| Compound | Space group | System | experimental value | Functional | Remark | Result |
|---|---|---|---|---|---|---|
| Ba8Au5F | I-4 | - | - | r2SCAN | - | V/N 42 A^3/atom |
| Na4Ni3Sb2O10 | C2/m | - | - | r2SCAN+U | - | magnetic moment 0.0 μB per atom |
| NaCaInBr6 | P-31c | - | - | r2SCAN+rVV10 | - | EFG tensor eigenvalue V_zz for Na -0.036 ×10²¹ V/m²; EFG asymmetry parameter η at the Na site 0.00; magnitude of e²qQ/h at the Na site 0.090 MHz; frequency of the uppermost Na NQR line 0.045 MHz; EFG tensor eigenvalue V_zz for Ca 0.59 ×10²¹ V/m²; EFG asymmetry parameter η at the Ca site 0.00 |
| BaSrPdO3 | C2/m | hole carriers | - | r2SCAN + spin-orbit coupling | The undoped crystal's own electrons and holes change the coefficient by 10 μV/K or more up to 10¹⁹ per cm³ at 600 K and up to 10²⁰ at 900 K, and the second set's often at heavier doping and lower temperature too. Those values, of which some even have their sign reversed, hang on the gap, and on giving electrons and holes the same relaxation time. r2SCAN usually makes a gap too narrow. HSE06 gives these bands a gap of 2.01 eV | 600 K Seebeck coefficient when doped to 1e+18 carriers per cubic centimeter -267 μV K⁻¹; 600 K Seebeck coefficient when doped to 1e+19 carriers per cubic centimeter 411 μV K⁻¹; 600 K Seebeck coefficient when doped to 1e+20 carriers per cubic centimeter 367 μV K⁻¹; 600 K Seebeck coefficient when doped to 1e+21 carriers per cubic centimeter 180 μV K⁻¹ |
| Sc4GeTe4 | C2/m | for T = 300 K | - | r2SCAN+rVV10 | - | median free path of the heat carriers 61 nm; median group velocity of heat-carrying phonons 2.1 km s⁻¹; median phonon scattering time for heat-carrying modes 25 ps |
| Li3InRh2O6 | C2/m | - | - | r2SCAN | - | density of states effective mass for electrons 2.5 m_e; effective density of states for electrons at room temperature 9.6e+19 cm⁻³; ΔE to next CB 0.35 eV; hole effective mass 6.1 m_e; density of states effective mass of holes 17 m_e; effective valence band density of states (300 K) 1.8e+21 cm⁻³ |
| PdZn2 | Cmcm | - | - | r2SCAN | - | theoretical bandgap energy 0.0 eV |
| Cd4SSe3 | Pmm2 | - | - | TASK | - | m_h* (harmonic average over directions) 0.359 m_e |
| amorphous tin zinc hafnium germanium oxide (Sn0.68Zn0.14Hf0.12Ge0.06O1.86) | - | - | - | r2SCAN+rVV10 | a learned potential made the glass | average Born effective charge of Ge 3.66 e; average Born effective charge of Hf 4.86 e; average Born effective charge of O -2.11 e; average Born effective charge of Sn 4.12 e; average Born effective charge of Zn 2.25 e |
| ScAuIn | P6_3/mmc | - | - | PBEsol | - | bulk elastic modulus 100 GPa |
| TeSe3O | P1 | - | - | HSE06 | - | theoretical direct gap E_g^dir 2.07 eV; theoretical fundamental gap including spin–orbit effects 1.98 eV; theoretical E_g^dir (with SOC) 2.05 eV |
| TeSe2 | P2_1/c | - | - | r2SCAN+rVV10 | - | hull distance 53 meV atom⁻¹; energy of cohesion 2.60 eV atom⁻¹; theoretical density 5.27 g/cm^3; formation enthalpy with spin-orbit coupling 0.037 eV atom⁻¹ |
| CsCl-type InLa | - | - | - | AM05 | - | D(E) averaged from about 0.2 eV below to about 0.2 eV above E_F 0.573 states/eV per atom; mean Fermi speed 3.381 10⁵ m/s; directionally averaged bare plasma frequency 3.091 eV; direction-averaged ρλ 31.05 10⁻¹⁶ Ω m² |
| Rh2O3(II)-type aluminum(III) oxide | - | point defect Te_Al, 1/16 substitution | - | LDA | doubtful: it includes the strain energy of another functional's geometry | substitution energy E_sub 10.0 eV |
| C6H6NO8PrS | P-1 | - | - | r2SCAN+rVV10 | - | electron effective mass 6.70 m_e |
| BiMgO3 | Pnma | electrons | - | HSE06 + spin-orbit coupling | - | 600 K Seebeck coefficient when doped to 1e+18 carriers per cubic centimeter 9 μV K⁻¹; 600 K Seebeck coefficient when doped to 1e+19 carriers per cubic centimeter 8 μV K⁻¹; 600 K Seebeck coefficient when doped to 1e+20 carriers per cubic centimeter 2 μV K⁻¹; 600 K Seebeck coefficient when doped to 1e+21 carriers per cubic centimeter -33 μV K⁻¹ |
| zirconium(IV) oxide (ZrO2) | Pbca | lattice parameters set to SnO2 values | unstrained ZrO2 (phase not stated): electronic permittivity 4.8 (refractive index squared), refractive index 2.1 (at 633 nm) | r2SCAN | - | minimum optical phonon frequency ω_min at the Γ point (imaginary modes negative) 80.53 1/cm; mean clamped-ion dielectric constant 4.446; directionally averaged long-wavelength refractive index 2.109 |
| NaBa3BiO6 | R-3c | at 300 K | - | r2SCAN | - | third-order anharmonic force in classically sampled thermal configurations as a percent of the harmonic force 18; percentage contribution of four-phonon processes to the scattering of heat-carrying phonons 6; tunnelling contribution as a percentage of thermal conductivity 10 |
| Ca2MgMoN4 | Pmn2_1 | - | - | r2SCAN shifted to the HSE06 gap | - | refractive index n along [100] at λ = 589 nm 2.43; RI at 589 nm (along b) 2.40; index of refraction for c-polarized light (589 nm) 2.38 |
| ordered Cd0.8Zn0.2Se0.2Te0.8 | Cm | neutral point defect V_Te (site 4 of 4), simulation box of 30 atoms | - | HSE06 | - | theoretical maximum gap around the Fermi energy 1.308 eV; theoretical energy of the lowest unoccupied state relative to the highest occupied state 1.308 eV |
| GaAlNP | P3m1 | lattice parameters set to GaAlNAs values | - | r2SCAN | - | minimum optical phonon frequency ω_min at the Γ point (imaginary modes negative) 79.71 1/cm |
| TiPt9Ga2 | P4/mmm | - | - | r2SCAN | - | unscreened free-carrier plasma energy ħω_p 3.62 eV; lowest unscreened intraband plasma energy over electric-field directions 3.56 eV; energy of the lowest-lying plasmon 21.70 eV; total solar absorptance of an opaque surface 40 %; visible light transmission (VLT) through a 10 nm film 10 %; width of the hyperbolic frequency range 0.00 eV |
| amorphous Hf67Sc33 oxynitride with 34% N | - | - | - | r2SCAN with HSE06's shift | a learned potential made the glass | theoretical E_g (Tauc) 3.44 eV; optical constant n at 633 nm 2.360 |
| La2MnVO6 | P21/c | (001) surface, ending in La2O2 over 2 O, from the bulk band edges | - | r2SCAN+U | - | surface electron affinity χ 1.6 eV |
| Ca3Ga2Ge4 | C2/m | - | - | r2SCAN | - | absorption cross section per unit volume of a small sphere in water from 400 to 700 nm 8.7 μm²/μm³; absorption cross section per unit volume of a small sphere in water from 700 to 1350 nm 2.7 μm²/μm³ |
| Ca3Co8B6 | Fmmm | - | - | r2SCAN | - | unscreened free-carrier plasma energy ħω_p 2.70 eV; lowest unscreened intraband plasma energy over electric-field directions 2.54 eV; energy of the lowest-lying plasmon 13.45 eV; total solar absorptance of an opaque surface 49 %; visible light transmission (VLT) through a 10 nm film 30 %; width of the hyperbolic frequency range 0.00 eV |
| ordered MoS1.5Te0.5 | P2/m | - | - | rVV10 | - | m_h* (harmonic average over directions) 0.956 m_e; Hill-averaged shear modulus G_H 31.06 GPa; Young's modulus E in the Hill approximation 77.56 GPa; ν (Hill average) 0.248 |
| YNi2Al2 | I4/mmm | - | - | r2SCAN | - | reflection dip wavelength λ_dip 450 nm; reflectivity at the dip wavelength 44 % |
| Rh3In2Se2 | R-3m | - | - | r2SCAN | - | V/N 19 A^3/atom |
| BaPd4Sb3 (111) | Cmcm | - | - | r2SCAN | perhaps lowered by a distortion | surface energy 0.7 J/m^2 |
| BaSn2P2 | R-3m | - | - | r2SCAN | - | theoretical density 5.20 g/cm^3; ΔE vs. competing phases 23 meV atom⁻¹; energy of cohesion 3.64 eV atom⁻¹ |
| ErZrCo2 | Fm-3m | +1.5% isotropic strain within the (110) plane | - | HSE06 | - | magnetic moment 1.1 μB per atom |